First-principles data

1. Hf4 In3 N3 Y2 (C2/c): r2SCAN E$_{hull}$ 60 meV per atom, crystal binding energy relative to isolated atoms 5.79 eV atom⁻¹, DOS(E$_{F}$) 0.31 per eV per atom, band-structure Sommerfeld coefficient γ$_{band}$ 8.8 mJ/(mol K²), crystal density 9.84 g/cm³, ΔH$_{f}$ (incl. SOC) -1.191 eV atom⁻¹
2. In2 Pd3 Ti1 (Cmmm): r2SCAN E$_{hull}$ 4 meV per atom, crystal binding energy relative to isolated atoms 4.23 eV atom⁻¹, DOS(E$_{F}$) 0.37 per eV per atom, band-structure Sommerfeld coefficient γ$_{band}$ 5.22 mJ/(mol K²), crystal density 9.76 g/cm³